compound & space group & system & method & remark & mean carrier speed at the Fermi energy [10⁵ m/s] \\
\hline
ScLaAgCu & #216 & - & r²SCAN & doubtful & 3.512 \\
IrPt & Pmma & on the lattice of CoPt & GGA-PBEsol & doubtful & 3.477 \\
PdAg3 & Pm-3m & - & HSE & - & 10.94 \\